formula; symmetry; case; functional; remark; result; experimental value
YNi; Cmcm; -; r2SCAN; -; "⟨V_Bader⟩(Y) 16.9 Å3; ⟨V_Bader⟩(Ni) 23.3 Å3"; -
BaPdPtBi2; P21/m; -; r2SCAN+rVV10; -; "λ_dip (reflectance) 510 nm; reflectance R(λ_dip) 32 %"; -
ordered Mg0.2Zn0.8Te; P3m1; -; r2SCAN+rVV10; -; "mean Mg on-site force constant 95 N/m; mean Zn on-site force constant 85 N/m; mean Te on-site force constant 116 N/m"; -
BaTaF7; Pa-3; -; r2SCAN; -; "tantalum electric field gradient (V_zz) -13.2 ×10²¹ V/m²; EFG asymmetry parameter η at the Ta site 0.00; magnitude of the Ta quadrupole coupling constant 1011 MHz; highest NQR transition frequency for Ta 217 MHz"; -
hexagonal MgB2(0001)/rhombohedral In6WO12(0001) junction; -; -; r2SCAN+rVV10; -; "shortest interfacial contact distance 1.96 Å; interface dipole -0.17 eV"; -
rocksalt europium sulfide; Fm-3m; -; r2SCAN+rVV10; -; incompressibility 57 GPa; bulk modulus 60 GPa
Ti4Co7Sn6; R-3m; -; r2SCAN; metallic, and in good metals electrons carry most of the heat; "B/G ratio 2.01; P-wave velocity V_P 5.00 km/s; v_t 2.73 km/s; mean acoustic wave velocity 3.05 km/s; Debye temperature θ_D 360 K; minimum lattice contribution to the thermal conductivity 0.92 W m⁻¹ K⁻¹"; -
BeGa2S4; I-4; -; r2SCAN+rVV10; -; "mass per unit volume 3.47 g/cm³; signed distance to the hull of all other phases (positive above) -14 meV per atom; atomization energy per atom 4.12 eV atom⁻¹"; -
Fe2SbS3; Pm; -; r2SCAN; -; computed electronic band gap 0.00 eV; -
YRu2Ge2(101) surface; I4/mmm; outermost layer Ge, subsurface Ru; r2SCAN; -; outward shift δz of outer Ge atoms with respect to mid-slab 0.03 Å; -
amorphous Ge-Se-Te (39 at.% Se and 16 at.% Te, balance Ge); -; -; r2SCAN+rVV10; "a learned potential made the glass; its conductivities tend to be high"; "amorphous limit of thermal conductivity (Cahill–Pohl) at room temperature 0.32 W m⁻¹ K⁻¹; glass-limit thermal conductivity from Cahill's formula for T ≫ Θ_D 0.32 W m⁻¹ K⁻¹; compressional wave velocity 2.56 km/s; transverse elastic wave velocity 1.42 km/s"; -
TiGe; Pnma; -; r2SCAN; -; "electron–phonon coupling constant λ 0.11; percentage of the electron-phonon coupling constant λ from the three lowest branches 15 %; superconducting critical temperature T_c 0.00 K; anisotropic superconducting transition temperature 0.00 K; electronic heat capacity coefficient renormalised by electron-phonon coupling 0.96 mJ/(K² mol of formula units); total density of states at E_F (spin up + spin down) 0.18 per eV per atom"; -
Pd2AuBi; Fm-3m; -; r2SCAN; -; atomic volume 18.2 A^3/atom; -
Ti4S2Se5Te; P3m1; -; BEEF-vdW; -; enthalpy of formation -1.11 eV atom⁻¹; -
CsEu2Cl5; I4/mcm; -; r2SCAN+rVV10; -; "cesium electric field gradient (V_zz) -0.83 ×10²¹ V/m²; EFG asymmetry parameter η at the Cs site 0.00; magnitude of the Cs quadrupole coupling constant 0.069 MHz; highest NQR transition frequency for Cs 0.015 MHz; europium electric field gradient (V_zz) -2.84 ×10²¹ V/m²; EFG asymmetry parameter η at the Eu site 0.53"; -
MgGaScSe2STe; P1; -; HSE06; -; effective mass of electrons 0.58 mₑ; -